| formula | space group | theory | remark | magnetic moment [μB per formula unit] |
|---|---|---|---|---|
| Ni3Pb4Sc4 | R3, rhombohedral | DFT-r2SCAN | - | 0.00 |
| Bi3CaGe3O24Sb5 | P3, trigonal | DFT-r2SCAN | - | 0.00 |
| F2OV | Cc, monoclinic | r²SCAN+U | the magnetic order is undecided | 1.0 |
| Lu3Th | P63/mmc, hexagonal | DFT-r2SCAN | the magnetic order is undecided | 0.91 |
| NaTlTc2O8 | I-4 | DFT-r2SCAN | - | 0.00 |
| La16In15IrO48 | P-1 | r²SCANh | - | 0.00 |
| LiO6OsSc2 | P21/c, monoclinic | DFT-HSE06 | another spin order may be lower | 3.0 |
| AgF3 | P6122, hexagonal | r²SCANh | - | 0.00 |
| MnN2Sr | P21/c, monoclinic | DFT-r2SCAN | - | 0.00 |
| CoRu2Sn | Fm-3m, cubic | DFT-PBE | - | 2.68 |
| GePtSb | P213, cubic | DFT-r2SCAN | - | 0.00 |
| Pd3V | Pm-3m, cubic | DFT-PBEsol | other calculations of this phase find no net moment | 1.21 |